Task: estimate the rev-vdW-DF2 result for TeOCl4 (I4/m).
Answer: cell volume V (12 atoms) 284.3 Å³

Task: estimate the DFT-PBEsol result for Sr2CrHfO6 (Fm-3m).
Answer: unit cell volume (40 atoms) 488.6 Å³ and volume per atom 12.22 Å³

Task: estimate the DFT-PBEsol result for Sr6SSe3Te2 (C2/m).
Answer: volume of the unit cell 750.8 Å³ and number of atoms in the cell 24

Q: What does DFT-r2SCAN give for YIr3BeSi (P-6m2)?
A: The unit-cell volume (6 atoms) is 91.74 Å³ and the volume per atom is 15.29 Å³.

Q: What does r²SCAN+rVV10 give for Mo3N2 (R-3m)?
A: The volume of the unit cell (hexagonal axes, Z = 3) is 167.1 Å³.

Task: estimate the DFT (LDA) result for K2Li8TaNbO10 (P1).
Answer: volume of the unit cell 225.0 Å³ and number of formula units Z 1

Q: What does r²SCAN+rVV10 give for PdCu2Be6 (R-3m)?
A: The unit-cell volume (hexagonal axes, Z = 6) is 494.6 Å³ and the volume per atom is 9.160 Å³.

Task: estimate the DFT-r2SCAN result for Cr3In (Immm).
Answer: unit cell volume (Z = 2) 127.9 Å³

Q: What does DFT-r2SCAN give for ZrAu3 (Pmmn)?
A: The unit cell volume (8 atoms) is 146.1 Å³.

Q: What does SevenNet-l3i5 (machine-learned potential) give for Ta4Co6RhCu (Cm)?
A: The cell volume (24 atoms) is 317.1 Å³.

Q: What does B3LYP give for CrGe2 (P6222)?
A: The unit cell volume (9 atoms) is 126.7 Å³ and the volume per atom is 14.08 Å³.

Q: What does DFT-r2SCAN give for Ir6Bi5S2 (R-3m)?
A: The volume of the unit cell (hexagonal axes) is 842.0 Å³ and the number of formula units Z is 3.

Task: estimate the r²SCAN+rVV10 result for CrB-type CaSi (Cmcm).
Answer: unit-cell volume (Z = 4) 188.0 Å³

Q: What does Tersoff (force field) give for Ge5Si9 (R3m)?
A: The cell volume (hexagonal axes) is 878.1 Å³ and the number of atoms in the cell is 42.

Q: What does r²SCAN+SOC give for TaNbGe (Pnma)?
A: The unit-cell volume is 204.2 Å³ and the number of atoms in the cell is 12.

Q: What does PBEsol+D3(BJ) give for K5CuBi2 (R-3m)?
A: The unit-cell volume (hexagonal axes) is 807.7 Å³ and the number of formula units Z is 3.

Q: What does r²SCAN+D3(BJ) give for post-perovskite MgSiO3?
A: The unit cell volume (20 atoms) is 160.3 Å³.

Q: What does DFT-r2SCAN give for Ga (Pa-3)?
A: The unit cell volume (8 atoms) is 151.2 Å³ and the volume per atom is 18.90 Å³.

Q: What does DFT-r2SCAN give for Hf3Pd2AuAl3 (P-62m)?
A: The cell volume V is 158.9 Å³ and the number of formula units Z is 1.

Task: estimate the r²SCAN+D3(BJ) result for AuGaNI (R3m).
Answer: unit cell volume (hexagonal axes) 253.6 Å³ and number of formula units Z 3

Q: What does r²SCAN+D3(BJ) give for CdO (Pm-3m)?
A: The conventional cell volume is 24.06 Å³ and the number of formula units Z is 1.

Task: estimate the r²SCAN+rVV10 result for Nb2GeSiSb2 (P-4m2).
Answer: conventional cell volume 111.2 Å³ and number of formula units Z 1

Q: What does DFT-r2SCAN give for MgPdAg4Au2 (Fmmm)?
A: The unit-cell volume (Z = 4) is 543.8 Å³.

Task: estimate the DFT-r2SCAN result for AuCuSn (P4/nmm).
Answer: volume of the conventional unit cell 109.0 Å³, number of atoms in the cell 6 and volume per atom 18.17 Å³